| crystal | space group | system | theory | result |
|---|---|---|---|---|
| HfSrTe3 | C2/m | - | r2SCAN+rVV10 | mean Bader basin volume V_Bader of Sr 20.3 Å³; mean Bader basin volume V_Bader of Hf 15.2 Å³; mean Bader basin volume V_Bader of Te 48.1 Å³ |
| Co3In2Sn2 | Immm | - | PBEsol+DMFT at 600 K with a fixed double counting | relative DMFT spectral weight of the magnetic ions at the poorer gap edge (taken as 0 for no gap or a gap set by a wide band) 0.00 % |
| MgNiO2 | I4_1/amd | - | r2SCAN+U | 1D u_rms(Mg) at 298 K 0.064 Å; 1D u_rms(Ni) at 298 K 0.058 Å; 1D u_rms(O) at 298 K 0.064 Å |
| arsenic(V) sulfide (As2S5) | Fdd2 | - | r2SCAN+rVV10 and r2SCAN | single-crystal elastic constant C11 15.6 GPa; single-crystal elastic constant C12 3.0 GPa; single-crystal elastic constant C13 5.9 GPa; single-crystal elastic constant C22 56.7 GPa; single-crystal elastic constant C23 3.5 GPa; single-crystal elastic constant C33 13.9 GPa |
| rhombohedral Bi(01-12)/monoclinic CuNbO3(110) | - | - | r2SCAN+rVV10 | smallest cross-interface atomic separation 2.81 Å; interface dipole Δ -0.64 eV |
| AlBaHfIr | F-43m | - | BEEF-vdW | heat of formation 0.09 eV per atom |
| Re7CN2 | P-6m2 | - | r²SCAN | rigidity modulus 158 GPa; E 416 GPa |
| AgTe2Tl3 | P2_1/c | Hg_Tl (12-fold site), 1 in 12 | PBEsol | substitutional energy 0.74 eV |